{"formula": "Ca-Nd-Ni compound CaNdNi₂", "sg": "P3m1", "xc": "r2SCAN", "conventional cell volume [Å³]": 297.8, "number of atoms in the cell": 12}